DFT results

Calculations on Ga4Bi3N (Pm-3m) with BEEF-vdW yield a unit cell volume of 199.3 Å³ and a number of atoms in the cell of 8.
Calculations on LiIn₂GeAs (No. 160) with r2SCAN+rVV10 yield a cell volume (hexagonal axes, 15 atoms) of 357.1 Å³.
With PBEsol, we obtain for Pt₂NiCuAl₆ (No. 38) a volume of the conventional unit cell of 278.1 Å³ and a number of atoms in the cell of 20.
With PBEsol, we obtain for Ta3VS10 (Amm2) a volume of the unit cell (28 atoms) of 758.5 Å³.